DFT results

formula & space group & system & functional & remark & result \\
\hline
Ba$_2$CaTe$_3$ & P-3m1, No. 164 & substitutional Eu impurity at the Ca site (Eu$_\text{Ca}$) & r2SCAN+rVV10 with HSE06 band edges & - & donor level (+/0) above E$_v$ 0.56 eV; donor ionization energy (+/0) 1.62 eV \\
TlDySe$_2$ & R-3m, No. 166 & vacant Dy site (Va$_\text{Dy}$) & r2SCAN+rVV10 with HSE06 band edges & 4f levels left out & acceptor ionization energy (0/−) 0.01 eV; acceptor level (0/−) below E$_c$ 1.69 eV; double acceptor level (−/2−) above E$_v$ 0.03 eV; double acceptor level (−/2−) below E$_c$ 1.67 eV; triple acceptor level (2−/3−) above E$_v$ 0.08 eV; triple acceptor level (2−/3−) below E$_c$ 1.62 eV \\
LiGeSe$_2$ & P-1, No. 2 & substitutional Cl impurity at the Se site (Cl$_\text{Se}$), 2i Wyckoff site with reduced coordinates (0.26, 0.66, 0.07) & HSE06 & - & transition level (+/−) above E$_v$ 1.37 eV; transition level (+/−) below E$_c$ 0.69 eV \\
CaGe2O5 & P-1 & O vacancy, site 2i at 0.07 0.93 0.25 & r2SCAN with HSE06 band edges & further charges may be stable & transition level (2+/0) above E$_v$ 2.89 eV; transition level (2+/0) below E$_c$ 1.73 eV; acceptor ionization energy (0/−) 4.17 eV; acceptor level (0/−) below E$_c$ 0.45 eV; double acceptor level (−/2−) above E$_v$ 4.24 eV; double acceptor level (−/2−) below E$_c$ 0.38 eV \\
sillenite-type bismuth silicon oxide & - & substitutional P impurity at the Si site (P$_\text{Si}$) & HSE06 & - & donor level (+/0) above E$_v$ 3.61 eV; donor ionization energy (+/0) 0.00 eV \\
TlHCO$_2$ (thallium(I) formate) & Pnna, No. 52 & substitutional S impurity at the O site (S$_\text{O}$) & r2SCAN with HSE06 band edges & further charges may be stable & donor level (+/0) above E$_v$ 0.92 eV; donor ionization energy (+/0) 3.49 eV \\
SrTiSiO$_5$ & C2/c, No. 15 & interstitial H (H$_\text{i}$) & r2SCAN with HSE06 band edges & further charges may be stable & donor level (+/0) above E$_v$ 3.70 eV; donor ionization energy (+/0) 0.82 eV \\
SnGeS$_3$ & P2$_1$/c, No. 14 & substitutional In impurity at the Sn site (In$_\text{Sn}$) & r2SCAN+rVV10 with HSE06 band edges & - & donor level (+/0) above E$_v$ 0.76 eV; donor ionization energy (+/0) 1.40 eV; acceptor ionization energy (0/−) 0.87 eV; acceptor level (0/−) below E$_c$ 1.30 eV \\
Mo$_2$SeS$_3$ & P3m1, No. 156 & Se on the Mo site (Se$_\text{Mo}$), 1b site (1/3, 2/3, 0.49) & HSE06 & - & donor level (+/0) above E$_v$ 0.06 eV; donor ionization energy (+/0) 1.11 eV; acceptor ionization energy (0/−) 0.83 eV; acceptor level (0/−) below E$_c$ 0.34 eV \\
Li$_2$TaNbO$_6$ & R3, No. 146 & interstitial H (H$_\text{i}$) & HSE06 & - & donor level (+/0) above E$_v$ 4.31 eV; donor ionization energy (+/0) 0.84 eV; acceptor ionization energy (0/−) 4.72 eV; acceptor level (0/−) below E$_c$ 0.43 eV \\
CaC2O4 & Pmna & N on O's site, site 8i at 0.18 0.05 0.39 & HSE06 & - & donor level (+/0) above E$_v$ 2.65 eV; donor ionization energy (+/0) 2.28 eV; acceptor ionization energy (0/−) 3.03 eV; acceptor level (0/−) below E$_c$ 1.90 eV \\
La4Al2O9 & P21/c & interstitial Al & HSE06 & - & transition level (3+/+) above E$_v$ 4.09 eV; transition level (3+/+) below E$_c$ 1.62 eV \\
amorphous Si$_{40}$N$_{40}$O$_{20}$ & - & interstitial Au (Au$_\text{i}$), avg. over sites & HSE06 & this method failed its lab check in oxides; a learned potential made the glass; often metastable; the carrier often lies away from the defect & double donor level (2+/+) above E$_v$ -0.15 eV; double donor level (2+/+) below E$_c$ 4.84 eV \\
Al$_2$Se$_3$ (aluminium selenide) & Cc, No. 9 & vacant Se site (Va$_\text{Se}$), Wyckoff position 4a (0.36, 0.41, 0.12) & DD-RSH-CAM & further charges may be stable & transition level (2+/0) above E$_v$ 1.27 eV; transition level (2+/0) below E$_c$ 2.23 eV \\
amorphous Si$_{33.33}$O$_{66.67}$ & - & substitutional Mn impurity at the Si site (Mn$_\text{Si}$), avg. over sites & r2SCAN & the same calculation in HSE06 failed its lab check; a learned potential made the glass & donor level (+/0) above E$_v$ 0.97 eV; acceptor ionization energy (0/−) 3.06 eV; double acceptor level (−/2−) above E$_v$ 5.41 eV \\
Ba$_2$CaAl$_2$P$_4$ & C2/m, No. 12 & substitutional La impurity at the Ba site (La$_\text{Ba}$) & HSE06 & - & donor level (+/0) above E$_v$ 1.00 eV; donor ionization energy (+/0) 0.02 eV \\
BiZn2VO6 & P-1 & N on O's site, site 2i at 0.44 0.62 0.19 & r2SCAN with HSE06 band edges & - & donor level (+/0) above E$_v$ 0.65 eV; donor ionization energy (+/0) 3.40 eV; acceptor ionization energy (0/−) 1.27 eV; acceptor level (0/−) below E$_c$ 2.78 eV \\
BaHfN2 & P4/nmm & V on Hf's site & r2SCAN with HSE06 band edges & - & donor level (+/0) above E$_v$ 1.38 eV; donor ionization energy (+/0) 0.91 eV \\
beta-carborundum & - & substitutional K impurity at the Si site (K$_\text{Si}$) & HSE06 & - & donor level (+/0) above E$_v$ 1.40 eV; donor ionization energy (+/0) 0.82 eV; acceptor ionization energy (0/−) 1.92 eV; acceptor level (0/−) below E$_c$ 0.31 eV \\
Cu$_2$TiTe$_3$ & C2/m, No. 12 & vacant Cu site (Va$_\text{Cu}$), 4i Wyckoff site with reduced coordinates (0.29, 0, 0.57) & HSE06 & - & acceptor ionization energy (0/−) 0.01 eV; acceptor level (0/−) below E$_c$ 0.38 eV \\
amorphous La$_{18.18}$Hf$_{18.18}$O$_{63.64}$ & - & interstitial N (N$_\text{i}$), avg. over sites & HSE06 & this method failed its lab check; a learned potential made the glass & donor level (+/0) above E$_v$ 2.40 eV; donor ionization energy (+/0) 2.93 eV; acceptor ionization energy (0/−) 2.50 eV; acceptor level (0/−) below E$_c$ 2.83 eV; double acceptor level (−/2−) above E$_v$ 3.28 eV; double acceptor level (−/2−) below E$_c$ 2.06 eV \\
RbSb$_2$ & C2/m, No. 12 & interstitial H (H$_\text{i}$) & HSE06 & - & transition level (+/−) above E$_v$ 0.65 eV; transition level (+/−) below E$_c$ 0.24 eV \\
AgCu$_3$O$_2$ & R-3m, No. 166 & substitutional N impurity at the O site (N$_\text{O}$) & HSE06 & further charges may be stable & acceptor ionization energy (0/−) 0.64 eV; acceptor level (0/−) below E$_c$ 1.31 eV \\
LiNbCl6 & R-3 & interstitial Li & r2SCAN+rVV10 with HSE06 band edges & further charges may be stable; The perfect crystal gains by a distortion that a defect or a carrier set off in another calculation, so it is probably unstable at 0 K, and these numbers are for the undistorted form & donor level (+/0) above E$_v$ 2.42 eV; donor ionization energy (+/0) 0.71 eV \\
zinc-blende SiGe & - & P–H defect pair (P$_\text{Ge}$–H$_\text{i}$), ordered mixed crystal & r2SCAN & at or just beyond a band edge in HSE06 & transition level (2+/0) above E$_v$ -0.25 eV \\
YVO$_4$ (yttrium vanadate) & Cmcm, No. 63 & substitutional Cl impurity at the O site (Cl$_\text{O}$), Wyckoff position 8f (0, 0.26, 0.06) & HSE06 & - & donor level (+/0) above E$_v$ 3.00 eV; donor ionization energy (+/0) 1.88 eV \\
Ba$_2$BiSbO$_6$ & C2/m, No. 12 & substitutional Pb impurity at the Bi site (Pb$_\text{Bi}$) & r2SCAN with HSE06 band edges & - & transition level (+/−) above E$_v$ 1.01 eV; transition level (+/−) below E$_c$ 1.79 eV \\
α-zinc diphosphide & P4$_3$2$_1$2, No. 96 & substitutional O impurity at the P site (O$_\text{P}$), 8b (0.01, 0.02, 0.37) & r2SCAN with HSE06 band edges & - & donor level (+/0) above E$_v$ 0.99 eV; donor ionization energy (+/0) 1.16 eV; acceptor ionization energy (0/−) 1.31 eV; acceptor level (0/−) below E$_c$ 0.83 eV \\
powellite (calcium molybdenum oxide) & - & Ca on the Mo site (Ca$_\text{Mo}$) & HSE06 & - & transition level (4+/3+) above E$_v$ 0.45 eV; transition level (4+/3+) below E$_c$ 4.61 eV; triple donor level (3+/2+) above E$_v$ 1.63 eV; triple donor level (3+/2+) below E$_c$ 3.43 eV; double donor level (2+/+) above E$_v$ 1.77 eV; double donor level (2+/+) below E$_c$ 3.29 eV \\
monoclinic zirconium oxide & - & Y–vacancy defect pair (Y$_\text{Zr}$–Va$_\text{O}$) & r2SCAN & at or just beyond a band edge in HSE06 & double acceptor level (−/2−) above E$_v$ 4.41 eV \\
Mg$_6$TiO$_8$ & Fm-3m, No. 225 & substitutional Li impurity at the Mg site (Li$_\text{Mg}$) & r2SCAN with HSE06 band edges & further charges may be stable & acceptor ionization energy (0/−) 1.27 eV; acceptor level (0/−) below E$_c$ 4.20 eV \\
BeCN$_2$ & I-42d, No. 122 & substitutional Si impurity at the N site (Si$_\text{N}$) & r2SCAN with HSE06 band edges & - & triple donor level (3+/2+) above E$_v$ 2.10 eV; triple donor level (3+/2+) below E$_c$ 3.70 eV; acceptor ionization energy (0/−) 3.92 eV; acceptor level (0/−) below E$_c$ 1.89 eV \\